With GGA-PBE, we obtain for orthorhombic Pd-Ni-Tl compound PdNiTl (Pnma, No. 62) a cell volume V (12 atoms) of 196.2 Å³ and a volume per atom of 16.35 Å³.
With r2SCAN+D4, we obtain for Ag4V2O7 (Pbca) a cell volume V of 2773 Å³ and a number of atoms in the cell of 208.
With r²SCAN, we obtain for tetragonal niobium silicide (Nb<sub>5</sub>Si<sub>4</sub>) (P4<sub>1</sub>2<sub>1</sub>2, No. 92) a cell volume V (36 atoms) of 568.8 Å³.
With PET-OMAD-S (machine-learned potential), we obtain for trigonal scandium molybdenum tin nitride (ScMoSnN) (P-3m1, No. 164) a cell volume V of 123.0 Å³ and a number of atoms in the cell of 8.